{"compound": "MgV2O3", "space_group": "No. 139", "system": "transition: Néel", "method": "HSE06 fit to orders, Monte Carlo", "remark": "from a model that lacks a coupling along its rows", "antiferromagnetic ordering temperature T_N by HSE06 total-energy mapping [K]": 253}